Computed values

Task: estimate the r²SCAN result for YAl3Ge3 (space group R-3).
Answer: elastic stiffness C11 141 GPa, elastic stiffness C12 47.9 GPa, elastic stiffness C13 31.4 GPa, elastic stiffness C33 108 GPa, elastic stiffness C44 41.8 GPa and elastic stiffness C14 1.4 GPa

Task: estimate the r²SCAN+rVV10 and r²SCAN result for Ba<sub>3</sub>Sb<sub>2</sub>P (space group #189).
Answer: elastic stiffness C11 52.9 GPa, elastic stiffness C12 27.2 GPa, elastic stiffness C13 23.2 GPa, elastic stiffness C33 53.8 GPa and elastic stiffness C44 21.9 GPa

Q: What does r²SCAN give for Ca<sub>5</sub>CrN<sub>5</sub> (space group #12)?
A: The elastic stiffness C11 is 114 GPa, the elastic stiffness C12 is 36.5 GPa, the elastic stiffness C13 is 28.5 GPa, the elastic stiffness C22 is 138 GPa, the elastic stiffness C23 is 37.1 GPa and the elastic stiffness C33 is 91.1 GPa.

Task: estimate the r²SCAN result for Ca3AgGa (space group Cmcm).
Answer: elastic stiffness C44 21.7 GPa, elastic stiffness C55 14.3 GPa and elastic stiffness C66 23.7 GPa

Q: What does r²SCAN+rVV10 give for La<sub>6</sub>AsP<sub>5</sub> (space group #12)?
A: The elastic stiffness C44 is 60.8 GPa, the elastic stiffness C55 is 60.6 GPa, the elastic stiffness C66 is 48.1 GPa, the elastic stiffness C15 is -17.7 GPa, the elastic stiffness C25 is 17.8 GPa and the elastic stiffness C35 is 0.0 GPa.

Task: estimate the r²SCAN+rVV10 result for Ta<sub>2</sub>NbTe<sub>6</sub> (space group #12).
Answer: elastic stiffness C44 33.5 GPa, elastic stiffness C55 21.8 GPa, elastic stiffness C66 33.5 GPa, elastic stiffness C15 2.8 GPa, elastic stiffness C25 5.5 GPa and elastic stiffness C35 25.7 GPa

Task: estimate the r²SCAN result for PrSbO4 (space group P21/c).
Answer: elastic stiffness C11 209 GPa, elastic stiffness C12 97.6 GPa, elastic stiffness C13 88.0 GPa, elastic stiffness C22 298 GPa, elastic stiffness C23 127 GPa and elastic stiffness C33 291 GPa

Q: What does r²SCAN give for CaSeO3 (space group P21)?
A: The elastic stiffness C46 is -3.3 GPa.

Task: estimate the r²SCAN result for BaNiRh2 (space group R3m).
Answer: elastic stiffness C11 210 GPa, elastic stiffness C12 94.7 GPa, elastic stiffness C13 16.4 GPa, elastic stiffness C33 128 GPa, elastic stiffness C44 9.3 GPa and elastic stiffness C14 6.8 GPa

Task: estimate the r²SCAN result for Ta<sub>5</sub>Nb<sub>5</sub>Si<sub>6</sub> (space group #8).
Answer: elastic stiffness C46 2.2 GPa

Task: estimate the r²SCAN result for Pd<sub>8</sub>SiAs<sub>2</sub> (space group #12).
Answer: elastic stiffness C46 3.5 GPa

Q: What does r²SCAN give for AgTi<sub>3</sub>Se<sub>6</sub> (space group #148)?
A: The elastic stiffness C11 is 118 GPa, the elastic stiffness C12 is 33.1 GPa, the elastic stiffness C13 is 21.8 GPa, the elastic stiffness C33 is 52.1 GPa, the elastic stiffness C44 is 13.1 GPa and the elastic stiffness C14 is -0.2 GPa.

Q: What does r²SCAN give for Cu2Au6Sn (space group C2/m)?
A: The elastic stiffness C44 is 39.8 GPa, the elastic stiffness C55 is 19.5 GPa, the elastic stiffness C66 is 35.6 GPa, the elastic stiffness C15 is -0.8 GPa, the elastic stiffness C25 is -1.5 GPa and the elastic stiffness C35 is -1.6 GPa.

Q: What does r²SCAN+rVV10 give for PtO<sub>2</sub>(O<sub>2</sub>) (space group #12)?
A: The elastic stiffness C44 is 6.7 GPa, the elastic stiffness C55 is 7.6 GPa, the elastic stiffness C66 is 76.5 GPa, the elastic stiffness C15 is 3.8 GPa, the elastic stiffness C25 is -4.1 GPa and the elastic stiffness C35 is 2.0 GPa.

Task: estimate the r²SCAN result for Y<sub>2</sub>Sc<sub>3</sub>Si<sub>4</sub> (space group #14).
Answer: elastic stiffness C44 62.5 GPa, elastic stiffness C55 55.5 GPa, elastic stiffness C66 78.0 GPa, elastic stiffness C15 -1.9 GPa, elastic stiffness C25 -0.5 GPa and elastic stiffness C35 -5.4 GPa

Q: What does r²SCAN+U give for AgBiCoF<sub>6</sub> (space group #163)?
A: The elastic stiffness C11 is 101 GPa, the elastic stiffness C12 is 75.4 GPa, the elastic stiffness C13 is 37.4 GPa, the elastic stiffness C33 is 33.4 GPa, the elastic stiffness C44 is 11.4 GPa and the elastic stiffness C15 is 2.4 GPa.

Task: estimate the r²SCAN result for CoAl<sub>2</sub>S<sub>4</sub> (space group #227).
Answer: elastic stiffness C11 133 GPa, elastic stiffness C12 73.3 GPa and elastic stiffness C44 67.8 GPa

Q: What does r²SCAN+rVV10 give for C12H8AgN2O4 (space group P21/c)?
A: The elastic stiffness C11 is 20.1 GPa, the elastic stiffness C12 is 15.4 GPa, the elastic stiffness C13 is 22.4 GPa, the elastic stiffness C22 is 20.0 GPa, the elastic stiffness C23 is 27.5 GPa and the elastic stiffness C33 is 92.5 GPa.

Task: estimate the r²SCAN+rVV10 result for Ba<sub>4</sub>PdCu (space group #10).
Answer: elastic stiffness C11 15.6 GPa, elastic stiffness C12 9.1 GPa, elastic stiffness C13 7.9 GPa, elastic stiffness C22 25.0 GPa, elastic stiffness C23 8.7 GPa and elastic stiffness C33 25.1 GPa

Q: What does r²SCAN+rVV10 give for C9H10Br2O (space group P-1)?
A: The elastic stiffness C24 is 3.5 GPa, the elastic stiffness C25 is -1.0 GPa, the elastic stiffness C26 is -4.6 GPa, the elastic stiffness C34 is 1.6 GPa, the elastic stiffness C35 is 3.4 GPa and the elastic stiffness C36 is -0.2 GPa.

Task: estimate the r²SCAN result for Li<sub>4</sub>As<sub>2</sub>O<sub>7</sub> (space group #2).
Answer: elastic stiffness C11 93.7 GPa, elastic stiffness C12 31.0 GPa, elastic stiffness C13 30.2 GPa, elastic stiffness C22 102 GPa, elastic stiffness C23 34.8 GPa and elastic stiffness C33 88.1 GPa

Task: estimate the r²SCAN+rVV10 result for Sr<sub>6</sub>AlSb<sub>2</sub> (space group #189).
Answer: elastic stiffness C11 46.7 GPa, elastic stiffness C12 28.9 GPa, elastic stiffness C13 16.0 GPa, elastic stiffness C33 49.2 GPa and elastic stiffness C44 24.0 GPa

Q: What does r²SCAN+U give for Ba<sub>2</sub>Mn<sub>3</sub>(SeO<sub>3</sub>)<sub>6</sub> (space group #14)?
A: The elastic stiffness C44 is 26.3 GPa, the elastic stiffness C55 is 22.5 GPa, the elastic stiffness C66 is 38.2 GPa, the elastic stiffness C15 is 1.4 GPa, the elastic stiffness C25 is 1.1 GPa and the elastic stiffness C35 is 1.2 GPa.

Task: estimate the r²SCAN result for Gd2MoO3(SeO3)3 (space group P-1).
Answer: elastic stiffness C44 18.3 GPa, elastic stiffness C55 30.1 GPa, elastic stiffness C66 47.1 GPa, elastic stiffness C14 0.9 GPa, elastic stiffness C15 7.7 GPa and elastic stiffness C16 -13.4 GPa